Computed values

At the r²SCAN level, HoMn2Ge2 (I4/mmm) shows a bulk modulus K of 87 GPa.
At the PET-OMat-S (machine-learned potential) level, the (110) surface of TaNb2Mn3 (P4/mmm) (4.3 Å film) shows a γ_surf of 2.34 J/m².
At the r²SCAN level, Na2GeOsO6 (P1, triclinic) shows a CBM effective mass of 4.40 m0.
At the HSE level, a (010)-oriented NiIrY2 surface (Amm2, orthorhombic) (d_slab = 5.8 Å) (remark: doubtful: it includes the strain energy of another functional's geometry) shows a γ_surf of 1.55 J/m².
According to GGA-PBEsol, a (100)-oriented Ga5As4Sb surface (I-4m2, tetragonal) (d_slab = 4.1 Å) has a surface IP of 4.82 eV.
At the r²SCAN+U level, AlFeCoO4 (P4122, tetragonal) shows a Δa/a0 in percent at a ΔV/V0 of 1% of 0.33 and a % change in c per 1% change in cell volume of 0.35.
According to GGA-PBEsol, BeCo3Si4 (P4/mmm, tetragonal) has a mean atomic volume of 11.3 Å³/atom.
At the r²SCAN level, Ga3ZnAg2 (Pmm2, orthorhombic) shows a colour parameter L* of 93, a CIELAB a* of 0.00, a CIE b* of 1 and a C* of 1.
At the r²SCAN level, Sc2Ga3Al (Fmmm) shows a Bader partial charge averaged over Sc sites of 1.39 e, a Bader partial charge averaged over Ga sites of -1.17 e and a Bader partial charge averaged over Al sites of 0.73 e.
According to GW (G0W0@HSE06), InScN2 (Cmmm, orthorhombic) (periodic 1/1 multilayer) has a calculated energy gap of 2.64 eV.
According to HSE, Li4VB2O6 (Pnnm, orthorhombic) has a calculated energy gap of 4.08 eV.
At the r²SCAN+rVV10 level, GaCuYCa (F-43m, cubic) shows an E_form of -0.36 eV per atom.
According to r²SCAN, Ba2ZnGe3 (P63/mmc) has an ε1 at 633 nm of 5.5 and an imaginary part of the dielectric function at 633 nm of 17.
At the HSE level, magnesium-site aluminum in ZnMgSe2 (I-42d, tetragonal) shows an ε(+/0) − Ev of 3.02 eV and an Ec − ε(+/0) of 0.04 eV.
At the r²SCAN with HSE06 band edges level, oxygen-site nitrogen in wollastonite (calcium metasilicate) (P-1, triclinic) (on the 2i (0.27, 0.32, 0.28) site) shows a zero-phonon line energy E_ZPL for capture of an electron by the defect with charge 0 of 3.83 eV, a relaxation energy for electron capture in charge state 0 of 1.48 eV, an average phonon energy for electron capture in charge state 0 of 81 meV, a Huang–Rhys factor S (lower bound, electron capture, q = 0) of 18.2 and a peak photon energy emitted if electron capture by the 0 charge state is radiative of 2.35 eV.
According to r²SCAN with HSE06 band edges, the VSi2/α-Ga2O3(0001) interface (remark: this method failed its lab check) has a Schottky barrier to the conduction band of 0.05 eV and a Schottky barrier to the valence band of 4.58 eV.
According to r²SCAN, InNb2S4 (Imm2) has a mean atomic volume of 22.2 Å³/atom.
At the r²SCAN level, the 99Ru Mössbauer spectrum of Sc4Ru2CuSn (R-3m) shows a δ(Ru) relative to metallic Ru of 0.01 mm/s, a Ru quadrupole coupling constant of -0.01 mm/s, an electric field gradient Vzz at Ru of -0.123 ×10²¹ V/m² and an asymmetry parameter η of the Ru EFG tensor of 0.00.
According to GGA-PBEsol, a neutral yttrium vacancy in Co4YBaP4 (P4/mmm, tetragonal) (40-atom supercell, referenced to the pure elements) (remark: doubtful) has a defect formation energy of 3.84 eV.
At the r²SCAN+U level, CrFeLiO4 (Pnma, orthorhombic) shows a shear modulus of elasticity of 58 GPa and a Young's modulus of 149 GPa.
According to HSE, a random substitutional alloy of ZnInAlTe4 (I-4, tetragonal) has a calculated band-gap energy (incl. SOC) of 1.83 eV, a calculated Eg (direct) of 2.11 eV and a calculated band gap bowing parameter of 0.46 eV.
According to r²SCAN, uranyl metavanadate (Pnma, orthorhombic) has a Bader partial charge averaged over U sites of 3.14 e, a Bader partial charge averaged over V sites of 2.30 e and a Bader partial charge averaged over O sites of -0.97 e.
According to r²SCAN, a-Si0.38Sr0.31Mg0.22La0.09O1.28N0.096 (remark: a learned potential made the glass) has a per-atom formation energy of -3.009 eV per atom.
According to BEEF-vdW, chromium-site vanadium in scheelite-type strontium chromate (25% V substitution) has a net spin magnetisation per cell of 1 μ_B and a maximum local spin moment of 0.189 μ_B.
According to dielectric-dependent PBE0, Zn0.6Ti0.4O1.4 on Si (remark: a learned potential made the glass; this method failed its lab check) has a calculated energy gap of the insulator of 4.802 eV.
At the HSE level, a native oxygen interstitial paired with zirconium-site hafnium in baddeleyite (zirconia) shows an E_bind for (Hf_Zr–O_i)^2+ from Hf_Zr^0 + O_i^2+ (energy cost of separating the pair) of 0.00 eV, an E_bind for (Hf_Zr–O_i)^0 from Hf_Zr^0 + O_i^0 (energy cost of separating the pair) of -0.04 eV and an E_bind for (Hf_Zr–O_i)^2- from Hf_Zr^0 + O_i^2- (energy cost of separating the pair) of 0.00 eV.
According to HSE, TbLaCs2S4 (P2/m, monoclinic) (remark: 4f levels left out) has a calculated energy gap of 3.13 eV.
At the r²SCAN+rVV10 level, UTe2Cl2 (C2/m, monoclinic) shows a mean energy of the filled tellurium 5p states measured from the valence band edge of -2.34 eV, a number of electrons in occupied 3p states per Cl atom of 5.3 and a mean energy of the filled chlorine 3p states measured from the valence band edge of -4.12 eV.
At the r²SCAN+rVV10 level, Sn2CaS4 (Pnma, orthorhombic) shows a stiffness matrix element C11 of 52.6 GPa, a stiffness matrix element C12 of 31.5 GPa, a stiffness matrix element C13 of 35.1 GPa, a stiffness matrix element C22 of 56.1 GPa, a stiffness matrix element C23 of 34.3 GPa and a stiffness matrix element C33 of 82.3 GPa.
According to r²SCAN, Zr2Te (Pnma, orthorhombic) has an E_form of -0.74 eV per atom.
At the r²SCAN level, WSrBS5 (P1, triclinic) shows a mean atomic volume of 22.1 Å³/atom.
According to r²SCAN+rVV10, a film of monoclinic LuNbO4(110) on tetragonal PtS(110) has a separation work of 0.909 J/m², a smallest cross-interface atomic separation of 2.07 angstrom and an interfacial dipole energy of -2.40 eV.